{"compound": "LiCa7Ge3H3", "space_group": "Pnma", "system": "Li on Ca's site, site 8d at 0.18 0.12 0.55, in the growth that favours it most", "method": "r²SCAN with HSE06 band edges", "remark": "further charges may be stable", "formation energy with Fermi level in mid gap [eV]": 0.20}
{"compound": "ordered AgGaTe₁.₅Se₀.₅", "space_group": "C2", "system": "selenium-site vacancy, in the growth that favours it most", "method": "r²SCAN+rVV10 with HSE06 band edges", "formation energy with Fermi level in mid gap [eV]": 1.78}
{"compound": "CuZn₃InS₅", "space_group": "P1", "system": "cobalt replacing zinc, site 1a at 0.0 0.2 0.4, in the growth that favours it most", "method": "r²SCAN with HSE06 band edges", "remark": "further charges may be stable", "formation energy with Fermi level in mid gap [eV]": 0.02}
{"compound": "CaGe₂O₅", "space_group": "P1̄", "system": "oxygen interstitial, in the growth that favours it most", "method": "r²SCAN with HSE06 band edges", "remark": "further charges may be stable", "formation energy with Fermi level in mid gap [eV]": 2.83}
{"compound": "Cu₂MgSiS₄", "space_group": "I4̄2m", "system": "aluminum replacing silicon, in the growth that favours it most", "method": "r²SCAN with HSE06 band edges", "formation energy with Fermi level in mid gap [eV]": -0.02}
{"compound": "MgHgZn2Se4", "space_group": "I-42m", "system": "Al on Zn's site, in the growth that favours it most", "method": "r²SCAN+rVV10 with HSE06 band edges", "formation energy with Fermi level in mid gap [eV]": -0.05}
{"compound": "LaBi₃Se₆", "space_group": "P2₁/m", "system": "tin replacing bismuth, site 2e at 0.6 0.25 0.15, in the growth that favours it most", "method": "r²SCAN+rVV10 with HSE06 band edges", "formation energy with Fermi level in mid gap [eV]": 0.38}
{"compound": "ordered Cd₀.₂₅Zn₀.₇₅S", "space_group": "P4̄3m", "system": "cadmium-on-zinc antisite, in the growth that favours it most", "method": "r²SCAN with HSE06 band edges", "formation energy with Fermi level in mid gap [eV]": 0.06}
{"compound": "SrAu₂S₂", "space_group": "I4₁/amd", "system": "gold-site vacancy, in the growth that favours it most", "method": "r²SCAN+rVV10 with HSE06 band edges", "formation energy with Fermi level in mid gap [eV]": 0.29}
{"compound": "1T-HfS2", "space_group": "P-3m1", "system": "N on S's site, in the growth that favours it most", "method": "r²SCAN+rVV10 with HSE06 band edges", "formation energy with Fermi level in mid gap [eV]": 1.08}
{"compound": "Sr7GeN6", "space_group": "Pbcn", "system": "Ge on N's site, site 8d at 0.04 0.4 0.36, in equilibrium with the phases into which the crystal would decompose", "method": "r²SCAN with HSE06 band edges", "remark": "further charges may be stable", "formation energy with Fermi level in mid gap [eV]": 2.55}
{"compound": "TiS3", "space_group": "P21/m", "system": "F on S's site, site 2e at 0.74 0.25 0.45, in the growth that favours it most", "method": "r²SCAN+rVV10 with HSE06 band edges", "remark": "further charges may be stable", "formation energy with Fermi level in mid gap [eV]": 0.79}
{"compound": "ordered InAs₀.₅P₀.₅", "space_group": "P4̄m2", "system": "phosphorus-on-arsenic antisite, in the growth that favours it most", "method": "r²SCAN+rVV10 with HSE06 band edges", "formation energy with Fermi level in mid gap [eV]": 0.01}
{"compound": "2H-MoSe₂", "space_group": "P6₃/mmc", "system": "selenium-site vacancy, in the growth that favours it most", "method": "r²SCAN+rVV10 with HSE06 band edges", "formation energy with Fermi level in mid gap [eV]": 1.85}
{"compound": "MgGeTeO₆", "space_group": "P3̄1c", "system": "aluminum replacing magnesium, in equilibrium with the phases into which the crystal would decompose", "method": "r²SCAN with HSE06 band edges", "remark": "further charges may be stable", "formation energy with Fermi level in mid gap [eV]": 1.38}
{"compound": "BaMoO₄", "space_group": "P2₁/m", "system": "fluorine replacing oxygen, site 2e at 0.36 0.25 0.01, in the growth that favours it most", "method": "r²SCAN with HSE06 band edges", "remark": "further charges may be stable", "formation energy with Fermi level in mid gap [eV]": 0.34}